orthorhombic titanium molybdenum aluminum nitride Ti2MoAlN2 (space group Imm2) (pressure: 16 GPa) was studied in vdW-DF-cx, where its cell volume per atom equals 11.1 Å³ per atom. an orthorhombic Al2CS(320) slab (space group Pna21) was studied in r2SCAN (remark: may be polar), where its surface energy equals 1.50 J/m2. Within r²SCAN+rVV10, C24H23BrO3 (space group P1) is found to have a bulk modulus of 12 GPa. triclinic MoO6SiV2 (space group P1) was studied in r²SCAN+U, where its occupation n_3d per V atom equals 3.3, its barycentre of the filled part of the V 3d band referenced to the valence band edge E_v equals -2.17 eV, its occupation n_4d per Mo atom equals 4.2, its barycentre of the filled part of the Mo 4d band referenced to the valence band edge E_v equals -4.00 eV, its occupation n_3p per Si atom equals 0.8 and its barycentre of the filled part of the Si 3p band referenced to the valence band edge E_v equals -7.71 eV. Within r²SCAN+rVV10, Li3AtBr2 (space group Cc) is found to have an occupation n_6p per At atom of 5.7, a barycentre of the filled part of the At 6p band referenced to the valence band edge E_v of -0.71 eV, an occupation n_4p per Br atom of 5.7 and a barycentre of the filled part of the Br 4p band referenced to the valence band edge E_v of -2.17 eV. Within r2SCAN, KCd2InSe4 (space group I-42m) (remark: without LO-TO splitting) is found to have a highest-frequency Γ mode without LO–TO splitting of 218 cm^-1. monoclinic Pb2O3(100)/cubic SrTiO3(110) was studied in r²SCAN+rVV10, where its work of separation per unit area equals 0.758 J/m2, its shortest interatomic distance across the interface equals 2.52 Å and its interfacial dipole equals 0.0399 eV. TbCo4B (space group P6/mmm) was studied in r2SCAN, where its unscreened plasma energy of the conduction electrons equals 3.24 eV, its minimum unscreened plasma energy over polarizations equals 2.75 eV, its lowest-energy plasmon equals 15.51 eV, its quasi-static Q_LSPR (−ε_1/ε_2) at 633 nm equals 0.25, its opaque-surface solar absorptance α_sol equals 38 % and its T_vis of a 10 nm film equals 22 %. Within diffusion Monte Carlo on cohesion (with LDA's fixed nodes, against r²SCAN), K2CaBr4 (space group Pbam) is found to have a DMC correction to the cohesive energy of 0.08 eV atom⁻¹. Within r²SCAN+rVV10, triclinic silver zinc gold chloride Ag2ZnAuCl6 (space group P1) is found to have an electron effective mass at 13° from [10−1] of 8.4 mₑ and an electron effective mass at 18° from [110] of 30 mₑ. The B 1s core level of Ga3BN4 (space group Cm) (reference: ZrB2, in space group 191) was studied in r2SCAN, where its VBM-referenced binding energy (BE) equals 189.92 eV, its XPS chemical shift equals 2.02 eV, its initial-state contribution to the core-level shift equals 0.73 eV and its core-hole screening contribution to the binding energy shift equals 1.28 eV. Within r²SCAN+rVV10, monoclinic C3H5CdCl3N2 (space group C2/c) is found to have a m_e* along b of 2.2 mₑ, a m_e* at 18° from c of 15 mₑ and a m_e* at 18° from the (100) plane normal of 35 mₑ. Within r2SCAN, tetragonal B2GeNb2Ru5 (space group P4/mbm) is found to have an occupation n_4p per Ge atom of 2.7, a band center ε_4p − E_F of occupied Ge states of -4.42 eV, an occupation n_2p per B atom of 2.4 and a band center ε_2p − E_F of occupied B states of -4.57 eV. Within r2SCAN, monoclinic BaSr2Ag2 intermetallic (space group P21/m) is found to have an average partial charge on barium by Bader partitioning of 0.99 e, an average partial charge on strontium by Bader partitioning of 1.17 e and an average partial charge on silver by Bader partitioning of -1.66 e. Within r2SCAN, SrAu5Sb2 (space group Immm) is found to have an imaginary part of the interband dielectric function at 0.5 eV of 35, an imaginary part of the interband dielectric function at 0.75 eV of 41, an imaginary part of the interband dielectric function at 1 eV of 31, an imaginary part of the interband dielectric function at 1.25 eV of 20, an imaginary part of the interband dielectric function at 1.5 eV of 19 and an imaginary part of the interband dielectric function at 2 eV of 20. Within r2SCAN, orthorhombic TaTi2W2Mo intermetallic (space group Amm2) is found to have an average DOS within approximately ±0.2 eV of the Fermi level of 0.979 states/eV per atom, an isotropically averaged Drude plasma energy of 5.344 eV and a ρ_0λ averaged over transport directions of 8.164 10⁻¹⁶ Ω m².